| formula | space group | method | unit cell volume (hexagonal axes) [Å³] | number of atoms in the cell | volume per atom [Å³] |
|---|---|---|---|---|---|
| LiNb2AgO6 | R32, #155 | GGA-PBEsol | 339.8 | 30 | 11.33 |